formula & space group & theory & result \\
\hline
NbPd$_{2}$ & Immm & r2SCAN & cell volume V (6 atoms) 93.48 Å³; volume per atom 15.58 Å³ \\
indium gallium aluminum nitride InGaAl₂N₄ & R3m, no. 160 & PET-OMAD-S (machine-learned potential) & cell volume V (hexagonal axes) 285.8 Å³; number of formula units Z 3 \\
CdGaON & Pca2$_{1}$ & r2SCAN & cell volume V (Z = 4) 214.7 Å³ \\
Hf$_{2}$TiSi$_{6}$ & C222 & rMS-RPBEl & cell volume V 277.8 Å³; number of atoms in the cell 18 \\
In$_{4}$As$_{3}$Sb & R3m & N12 & cell volume V (hexagonal axes) 713.9 Å³; number of formula units Z 3 \\
In$_{2}$Ga$_{2}$AlSb$_{5}$ & Imm2 & PET-OMAD-S+D3(BJ) (machine-learned potential) & cell volume V 597.2 Å³; number of atoms in the cell 20; volume per atom 29.86 Å³ \\
Hf2ZnNi3Al2 & P-4m2 & HISS+SOC & cell volume V (8 atoms) 113.9 Å³ \\
KNaPdAs2 & Cmcm & MACE-MPA-0 (machine-learned potential) & cell volume V (Z = 4) 503.5 Å³ \\
Al₂Ga₂TeSSe₄ & No. 6 & LDA & cell volume V 227.7 Å³; number of formula units Z 1 \\
Pb$_{3}$CdSnS$_{5}$ & R3m & r2SCAN+rVV10 & cell volume V (hexagonal axes, Z = 3) 734.3 Å³ \\
Ga$_{5}$AlN$_{3}$P$_{3}$ & P3m1 & PBEsol & cell volume V (Z = 1) 184.2 Å³ \\
ordered InP$_{0.5}$As$_{0.5}$ & Pmc2$_{1}$ & r2SCAN & cell volume V 216.5 Å³; number of atoms in the cell 8 \\